Calculated properties

| crystal | space group | system | method | remark | result |
|---|---|---|---|---|---|
| Hf3Nb2C4 | C2/m | - | PBEsol+DMFT | - | largest long-lived d-shell local moment in the paramagnetic state 0.039 μ_B; highest instantaneous on-site magnetic moment of the d electrons 1.667 μ_B; effective mass enhancement 1.047 |
| tetragonal Cu6ZnFe2Sn3S12 | I-4, tetragonal | - | DFT (r2SCAN) | - | elastic constant C11 98.3 GPa; elastic constant C12 64.2 GPa; elastic constant C13 64.0 GPa; elastic constant C33 104 GPa; elastic constant C44 43.1 GPa; elastic constant C66 41.8 GPa |
| cubic K2O(111)/cubic Li2Te(111), lattice match 2 | - | - | r2SCAN+rVV10 | - | work of separation 0.695 J/m^2; minimum interfacial distance 1.71 Å; potential step due to the interface dipole -1.20 eV |
| orthorhombic intermetallic Ta2NiRh2 | Cmc21, orthorhombic | - | DFT (r2SCAN) | - | unscreened free-carrier plasma energy ħω_p 3.22 eV; minimum unscreened plasma energy over polarizations 2.85 eV; ħω of the lowest plasmon 12.68 eV; fraction of incident sunlight absorbed by an opaque specimen 47 %; light transmittance τv of a 10 nm layer 22 %; energy width ΔE of the hyperbolic window 0.00 eV |
| CuZnAs | F-43m | - | DFT-PBEsol | - | bulk modulus K 104 GPa |
| orthorhombic CaRhSi2 (calcium rhodium silicide) | Pnma, orthorhombic | - | DFT (r2SCAN) | - | C_abs/V of a small sphere in water (400–700 nm) 23 μm²/μm³; C_abs/V of a small sphere in water (700–1350 nm) 5.1 μm²/μm³ |
| orthorhombic intermetallic PrZn3 | Pnma, orthorhombic | - | DFT (r2SCAN) | - | number of 5d electrons per praseodymium atom in filled states 3.1; barycentre of the filled part of the Pr 5d band referenced to the Fermi energy -1.85 eV; number of 3d electrons per zinc atom in filled states 10; barycentre of the filled part of the Zn 3d band referenced to the Fermi energy -7.24 eV |
| hexagonal Rb3Nb2Br9 (rubidium niobium bromide) | P63/mmc, hexagonal | - | r2SCAN+rVV10 | - | Weiss constant θ 618 K |
| hexagonal HgTiI3 (mercury titanium iodide) | P-6c2, hexagonal | - | hybrid DFT (HSE06) | - | maximum absolute site-projected moment within Ti spheres 0.87 μ_B |
| triclinic KRbZrClI3Br2 | P1, triclinic | - | optB86b-vdW | - | heat of formation -1.79 eV per atom |
| monoclinic Sr3P2F | C2/c, monoclinic | - | r2SCAN+rVV10 | - | mean Sr Bader volume 20.1 Å³; mean P Bader volume 40.5 Å³; mean F Bader volume 15.6 Å³ |
| beta-Ge3N4 | P63/m, hexagonal | Ge self-interstitial | DD-RSH-CAM | further charges may be stable | transition level (4+/3+) above Ev 0.02 eV; transition level (4+/3+) below Ec 4.40 eV; triple donor level (3+/2+) above Ev 0.24 eV; triple donor level (3+/2+) below Ec 4.19 eV; double donor level (2+/+) above Ev 2.67 eV; double donor level (2+/+) below Ec 1.75 eV |
| monoclinic intermetallic Y4Ir4Ga | C2/m, monoclinic | iridium-193 Mössbauer spectra | DFT (r2SCAN) | - | ⟨δ⟩ relative to Ir metal 1.61 mm/s |
| rhombohedral La3N2 (lanthanum nitride) | R-3m, rhombohedral | - | r2SCAN+rVV10 | - | interstitial electron count per f.u. 0.21 |
| tetragonal Ca2ScInO (calcium scandium indium oxide) | P4/mmm, tetragonal | - | hybrid DFT (HSE06) | - | computed Eg (with SOC) 0.00 eV |
| M-type TbTaO4 | - | Tb-on-Ta antisite, in the growth environment that most promotes this defect | r2SCAN with HSE06 band edges | further charges may be stable | formation energy E_f of the defect with charge 0 for a Fermi level at the top of the valence band 4.13 eV; formation energy E_f of the defect with charge -1 for a Fermi level at the top of the valence band 4.34 eV; formation energy E_f of the defect with charge -2 for a Fermi level at the top of the valence band 5.92 eV |